Calculated properties

Task: estimate the r²SCAN+DMFT at 600 K with a fixed double counting result for fluorite-type CoSi2 (Fm-3m) (double counting: fixed, bands: r2scan, kelvin: 600).
Answer: magnetic ions' share of the states at the poorer edge of the gap by DMFT, taken as 0 if there is no gap or a wide band sets it 0.00 %

Task: estimate the r²SCAN+DMFT at 600 K with a fixed double counting result for hexagonal Ni2Mo3N6 (P6_3/mcm) (double counting: fixed, bands: r2scan, kelvin: 600).
Answer: magnetic ions' share of the states at the poorer edge of the gap by DMFT, taken as 0 if there is no gap or a wide band sets it 0.00 %

Q: What does PBEsol+DMFT at 600 K with a fixed double counting give for tetragonal CrCoGa4 (P4/mmm) (double counting: fixed, bands: pbesol, kelvin: 600)?
A: The magnetic ions' share of the states at the poorer edge of the gap by DMFT, taken as 0 if there is no gap or a wide band sets it is 0.00 %.

Task: estimate the PBEsol+DMFT at 600 K result for Mn3Te4 (C2/m) (double counting: following, bands: pbesol, kelvin: 600).
Answer: magnetic ions' share of the states at the poorer edge of the gap by DMFT, taken as 0 if there is no gap or a wide band sets it 0.00 %